Simulation summary

- Ni6GeSb in P-6m2: DFT-r2SCAN volume per atom 11.8 Å3/atom
- Pd2CuSn2 in P-3m1: AM05 volume per atom 18.1 Å3/atom
- NiIn2SnBi in P3m1: DFT-PBEsol volume per atom 24.1 Å3/atom
- YInS3 in R-3: DFT-r2SCAN volume per atom 23.8 Å3/atom